Calculated properties

With r2SCAN+rVV10, we obtain for monoclinic C16H12CoO6 [P21/c] a cell volume (Z = 2) of 657.3 Å³.